First-principles data

monoclinic C5H5CuIN3O (C2/c, no. 15) was studied in r2SCAN+rVV10, where its O NQCC (absolute value) equals 8.72 MHz, its highest ν_NQR(O) equals 2.53 MHz, its EFG Vzz (I) equals -27.1 ×10²¹ V/m², its asymmetry parameter of the electric field gradient at I equals 0.92, its I NQCC (absolute value) equals 451 MHz and its highest ν_NQR(I) equals 121 MHz.
tetragonal SmPtSi (I41md, no. 109) was studied in r2SCAN meta-GGA, where its single-crystal elastic constant C11 equals 178 GPa, its single-crystal elastic constant C12 equals 82.3 GPa, its single-crystal elastic constant C13 equals 107 GPa, its single-crystal elastic constant C33 equals 220 GPa, its single-crystal elastic constant C44 equals 40.1 GPa and its single-crystal elastic constant C66 equals 48.6 GPa.
Within PBEsol+DMFT, orthorhombic MnFe3Pt3Ni (Pmm2, no. 25) is found to have a largest screened d-shell local moment in the paramagnetic phase of 3.563 μ_B and a maximum short-time (τ = 0) d-shell moment of 3.729 μ_B.
triclinic BaP8 (P-1, no. 2) was studied in r2SCAN's bands fitted to HSE06's (with spin-orbit coupling), where its HSE06+SOC band gap of the bands used equals 1.44 eV.